Calculations on Sc3Pt4Al (P4/mmm) with DFT-r2SCAN yield a reflectance (450 nm) of 36 %, a reflectance (550 nm) of 57 %, a reflectance (633 nm) of 59 % and a reflectance (650 nm) of 61 %.